Calculations on magnesioferrite (Fe2MgO4) with HSE06 yield a magnetic moment of 10.00 μB per formula unit. With r2SCAN, we obtain for Co3FeHf2 in P63/mmc (remark: another spin order may be lower) a magnetic moment of 5.22 μB per formula unit. Calculations on B6GdSc2 in P6/mmm with r2SCAN yield a magnetic moment of 7.5 μB per formula unit. With r2SCAN, we obtain for BaLi2O14Si6 in P2 a magnetic moment of 0.00 μB per formula unit.